DFT results

r²SCAN gives HfTi5In2 in I4/mmm an energy above the hull (EAH) of 79 meV per atom, an E_coh of 4.44 eV atom⁻¹, a Fermi-level density of states of 0.73 per eV per atom, a bare electronic specific heat coefficient γ of 13.68 mJ/(mol K²), a density of 7.10 g/cm3 and a SOC-corrected formation energy of -0.120 eV atom⁻¹. r2SCAN+rVV10 predicts that PdVTe2 in Pmna has an energy above the hull (EAH) of 142 meV per atom, an E_coh of 3.96 eV atom⁻¹, a Fermi-level density of states of 0.36 per eV per atom, a bare electronic specific heat coefficient γ of 3.36 mJ/(mol K²), a density of 7.26 g/cm3 and a SOC-corrected formation energy of -0.363 eV atom⁻¹.